DFT results

| formula | symmetry | theory | result |
|---|---|---|---|
| Rb2 S4 Sn2 Sr1 | C2/m, #12 | HSE06 | cell volume V 557.7 Å³; number of formula units Z 2 |
| As4 Be1 Mg1 Sn2 | I-42m, #121 | r2SCAN0 | cell volume V 389.1 Å³; number of formula units Z 2; volume per atom 24.32 Å³ |
| Hf1 P1 Ti1 | P4/nmm, #129 | MACE-MPA-0 (machine-learned potential) | volume of the unit cell (6 atoms) 95.72 Å³ |
| O4 Tl3 V1 | I-43m, #217 | r²SCAN | cell volume V (Z = 2) 305.1 Å³ |
| As1 Ga1 In2 Sb2 | P3m1, #156 | optB86b-vdW | cell volume (6 atoms) 187.6 Å³ |
| In3 Nb5 | Cmmm, #65 | r²SCAN | unit-cell volume 305.7 Å³; number of atoms in the cell 16 |
| Ag6 Mg1 Y2 | I4/mmm, #139 | r²SCAN | cell volume V (Z = 2) 363.1 Å³ |
| Ag1 S8 Sc5 | F-43m, #216 | PET-OMat-S (machine-learned potential) | volume of the conventional unit cell (56 atoms) 1248 Å³ |